Simulation summary

Calculations on Mg2SiO4 [Fddd] with r²SCAN yield an isochoric heat capacity (50 K) of 11.9 J/(mol K), an isochoric heat capacity (100 K) of 42.7 J/(mol K), an isochoric heat capacity (200 K) of 91.0 J/(mol K), an isochoric heat capacity (298 K) of 119.7 J/(mol K), an isochoric heat capacity (600 K) of 154.7 J/(mol K) and an isochoric heat capacity (1000 K) of 166.6 J/(mol K). As measured, Mg2SiO4 (Pnma) has a heat capacity of 118.5 J/(mol K) (298 K).

Calculations on Ba4LaS5 [I4/m] with r2SCAN+rVV10 yield an energy above hull of 32 meV/atom, a cohesive energy of 5.27 eV/atom, a states at Fermi level of 0.26 per eV per atom, an unenhanced Sommerfeld coefficient of 6.2 mJ/(mol K²) and a density of 4.59 g/cm³.

With r2SCAN+rVV10, we obtain for Ge2SiSe4 [P21/c, No. 14] a vibrational entropy (50 K) of 43.4 J/(mol K), a vibrational entropy (100 K) of 108.5 J/(mol K), a vibrational entropy (200 K) of 202.3 J/(mol K), a vibrational entropy (298 K) of 265.3 J/(mol K), a vibrational entropy (600 K) of 382.2 J/(mol K) and a vibrational entropy (1000 K) of 470.4 J/(mol K).

Calculations on Na4RuO4 [I4/m] with harmonic phonons (r2SCAN, with PBEsol+U's Born charges) yield a most imaginary phonon (negative, or 0 if there is none) by r2SCAN of 0 cm⁻¹, a top of the phonon spectrum by r2SCAN of 702 cm⁻¹, a mean phonon frequency by r2SCAN of 293 cm⁻¹, a ratio of the lowest phonon gap's upper edge to its lower (1 if there is no gap) by r2SCAN of 1.06, a zero-point energy by r2SCAN of 54.4 meV per atom and a vibrational entropy at 298 K by r2SCAN of 204.3 J/(mol K).

Calculations on Ti2CrCoPt2Al2 [Pmmm] (+1.5% uniaxial strain along [100]) with PBEsol+DMFT yield an electronic heat capacity coefficient γ of 13.568 mJ/(mol K²).

Calculations on CrCoP [Pnma, No. 62] with PBEsol+DMFT yield an electronic heat capacity coefficient γ of 18.225 mJ/(mol K²).

Calculations on Pu6P5Cl [C2/m, No. 12] with r²SCAN yield an energy above hull of 0.0 meV/atom, a cohesive energy of 4.74 eV/atom, a states at Fermi level of 0.86 per eV per atom, an unenhanced Sommerfeld coefficient of 24.4 mJ/(mol K²), a density of 9.70 g/cm³ and a formation energy with spin-orbit coupling of -1.592 eV/atom.

Calculations on La2Pd3AgSb4 [P-4m2, No. 115] with r²SCAN yield an energy above hull of 32 meV/atom, a cohesive energy of 4.18 eV/atom, a states at Fermi level of 0.36 per eV per atom, an unenhanced Sommerfeld coefficient of 8.4 mJ/(mol K²), a density of 8.44 g/cm³ and a formation energy with spin-orbit coupling of -0.851 eV/atom.

With PBEsol+DMFT, we obtain for RhCu3 [I4/mmm, No. 139] an electronic heat capacity coefficient γ of 6.060 mJ/(mol K²).

Calculations on YMoGe [Pnma, No. 62] with r²SCAN yield an energy above hull of 96 meV/atom, a cohesive energy of 5.10 eV/atom, a states at Fermi level of 0.44 per eV per atom, an unenhanced Sommerfeld coefficient of 3.09 mJ/(mol K²) and a density of 7.20 g/cm³.

Calculations on HfIrPdIn [F-43m] with r²SCAN yield an energy above hull of 81 meV/atom, a cohesive energy of 5.73 eV/atom, a states at Fermi level of 0.56 per eV per atom, an unenhanced Sommerfeld coefficient of 5.32 mJ/(mol K²), a density of 14.23 g/cm³ and a formation energy with spin-orbit coupling of -0.730 eV/atom.

Calculations on Ru2CuAl [P4/mmm, No. 123] with PBEsol yield a lowest optical phonon at the zone centre (negative if imaginary) of 44.69 cm⁻¹, a mean linear thermal expansion coefficient at 300 K of 8.815 10⁻⁶/K, a mean Grüneisen parameter at 300 K of 2.045, a heat capacity at constant pressure at 300 K of 94.20 J/(mol K) and an entropy at 298.15 K of 113.12 J/(mol K).

Calculations on YbNiC2 [Amm2, No. 38] with r²SCAN yield an energy above hull of 0.0 meV/atom, a cohesive energy of 5.84 eV/atom, a states at Fermi level of 1.19 per eV per atom, an unenhanced Sommerfeld coefficient of 11.28 mJ/(mol K²), a density of 8.91 g/cm³ and a formation energy with spin-orbit coupling of -0.378 eV/atom.

With r2SCAN+rVV10, quasi-harmonic to first order, at constant pressure, with the electrons' part, if any, we obtain for SnAs2 [Pa-3, No. 205] a heat capacity at constant pressure at 300 K by r2SCAN of 73.2 J/(mol K).

Calculations on RhPdP [F-43m, No. 216] with r²SCAN yield an energy above hull of 74 meV/atom, a cohesive energy of 4.93 eV/atom, a states at Fermi level of 0.54 per eV per atom, an unenhanced Sommerfeld coefficient of 3.78 mJ/(mol K²) and a density of 9.16 g/cm³.

With r2SCAN+rVV10, we obtain for HgAs2Cl6 [C2/c, No. 15] an energy above hull of 95 meV/atom, a cohesive energy of 2.38 eV/atom, a states at Fermi level of 0.20 per eV per atom, an unenhanced Sommerfeld coefficient of 4.32 mJ/(mol K²), a density of 3.65 g/cm³ and a formation energy with spin-orbit coupling of -0.737 eV/atom.